Simulation summary

With optB88-vdW, we obtain for a substitutional platinum impurity at the aluminum site in cubic titanium trialuminide (1 of 24 replaced) (remark: doubtful: it includes the strain energy of another functional's geometry) a substitution energy of -2.34 eV.
Calculations on a thin (010)-oriented layer of La2OS2 (thickness ≈ 8 Å, indices referred to the ordered cell, Se substituted for the outermost S) with HISS yield a calculated energy band gap of 2.83 eV.
With r²SCAN, we obtain for InIrO4 (space group P2_1/c, no. 14) (evaluated at temperature T = 600 K) a phonon frequency below which 50% of the heat is carried of 75 1/cm and a phonon frequency below which 90% of the heat is carried of 207 1/cm.
Calculations on FeNi7N (space group Pmma, no. 51) with r²SCAN yield a ρ of 8.51 g/cm3, an energy above the convex hull of competing phases of 92 meV per atom, a cohesive energy per atom of 4.64 eV/atom and a DOS at EF of 0.89 per eV per atom.
Calculations on ZnZrNb2O8 (space group P2, no. 3) with r²SCAN (remark: signs depend on the cell's orientation) yield a linear EO (Pockels) coefficient r52 of -0.17 pm/V and a linear EO (Pockels) coefficient r32 of -0.09 pm/V.
Calculations on LiSiB6 (space group Cmce, no. 64) with r2SCAN+rVV10 yield a ρ of 2.36 g/cm3, an energy above the convex hull of competing phases of -67 meV per atom and a cohesive energy per atom of 5.75 eV/atom.
Calculations on La4As2O4S5 (space group P1, no. 1) with r²SCAN yield a C11 of 110 GPa, a C12 of 45.5 GPa, a C13 of 40.6 GPa, a C22 of 113 GPa, a C23 of 39.3 GPa and a C33 of 82.4 GPa.
With r2SCAN + SOC, we obtain for holes in MgZn2S3 (space group Imm2) a thermoelectric power at 900 K and a carrier density of 1e+18 cm⁻³ of 770 μV/K, a thermoelectric power at 900 K and a carrier density of 1e+19 cm⁻³ of 572 μV/K, a thermoelectric power at 900 K and a carrier density of 1e+20 cm⁻³ of 375 μV/K and a thermoelectric power at 900 K and a carrier density of 1e+21 cm⁻³ of 186 μV/K.
Calculations on Hg2SbI2 (space group P-1, no. 2) with rVV10 yield an E_f of -0.39 eV/atom.
With r²SCAN, we obtain for CsZn2(BO3)F2 (cesium zinc borate fluoride) (space group R32, no. 155) a hole effective mass in the ab plane of 1.5 m_0.
With PBEsol+U, we obtain for Ba3IrO6 (space group C2/m, no. 12) a band center of the strongest IR absorption of 527 1/cm, a band strength A of the most intense IR absorption of 2309 km/mol, an IR intensity summed over all modes of 10459 km/mol and a highest polar longitudinal optical phonon frequency of 656 1/cm.
With r²SCAN, we obtain for Ti4Ga2CO (space group P-3m1, no. 164) a shear modulus of elasticity of 105 GPa, an elastic modulus (E) of 258 GPa, a Poisson ratio of 0.23, a ρ of 5.64 g/cm3, a bulk modulus B of 159 GPa and an AU of 0.11.